Calculated properties

LaOF in F-43m was studied in BLYP, where its unit cell volume equals 198.5 Å³ and its number of formula units Z equals 4.

Within PBE, monoclinic HfO2 in P21/c is found to have a unit cell volume (12 atoms) of 141.9 Å³ and a volume per atom of 11.83 Å³.